crystal; space group; theory; refractive index at 589 nm normal to the ab plane; index of refraction along b at a wavelength of 589 nm; index of refraction along a at a wavelength of 589 nm
monoclinic Rb3Sm2ErTe6; C2/m, no. 12; r²SCAN+rVV10 shifted to the HSE06 gap; 2.58; 2.87; 2.88